Computed values

Calculations on Fe₇Al₂Ga₂ (No. 187) with PBEsol (remark: another spin order may be lower) yield a magnetic moment per formula unit of 14.72 μB. Calculations on CuGeO3 (C2/m) with HSE06+D3 (remark: not the ground state) yield a magnetic moment of 1.0 μB per formula unit.